First-principles data

* Na3GaF6 (space group P21/c): r2SCAN meta-GGA elastic shear modulus 28.9 GPa, Young's modulus 73.9 GPa, Poisson's ratio ν 0.28, ρ 3.48 g/cm3, bulk modulus (K) 54.7 GPa, AU 0.30